r²SCAN with HSE06 band edges gives substitutional In on the Cd site (InCd) in CdGaPS in R3m, no. 160 a (0/+) CTL above the VBM of 2.11 eV and a donor ionization energy (0/+) of 0.02 eV.